Computed values

* ZrSnB2O6 in R-3: the Bethe-Salpeter equation (on r²SCAN's bands) binding energy of the lowest singlet exciton by the Bethe-Salpeter equation 0.655 eV, height of the lowest singlet exciton above the lowest triplet 476.9 meV, best-polarised oscillator strength of the first bright exciton 5.68 per nm³, total oscillator strength of the first bright exciton 3.79 per nm³, separation of the lowest singlet from the first that isn't dark 0.000 meV, height of the first bright exciton above the lowest singlet 0.000 meV